Calculated properties

Calculations on orthorhombic CsUZrTe5 (Pmma) with HSE06 (remark: doubtful; other calculations of this phase find no net moment) yield a magnetic moment per formula unit of 1.86 μB.
With r²SCAN, we obtain for cubic silicon dioxide (I4132) a magnetic moment per formula unit of 0.00 μB.
Calculations on triclinic In2Ga3AlAs6 (P1) with r2SCAN+rVV10 yield a magnetic moment per formula unit of 0.00 μB.
Calculations on MoPO5 (P4/n) with PBE yield a magnetic moment per formula unit of 1.00 μB.
Calculations on monoclinic CuInZrTe4 (P2/m) with r2SCAN+rVV10 yield a magnetic moment per formula unit of 0.00 μB.
Calculations on tetragonal Na4UOS4 (I4/m) with r²SCAN yield a magnetic moment per formula unit of 0.00 μB.
With r2SCAN+rVV10, we obtain for orthorhombic Ba3Sr2Sn4O13 (Cmcm) a magnetic moment per formula unit of 0.00 μB.
Calculations on monoclinic Y3Ga3Al (C2/m) with r²SCAN (remark: the magnetic order is undecided) yield a magnetic moment per formula unit of 1.3 μB.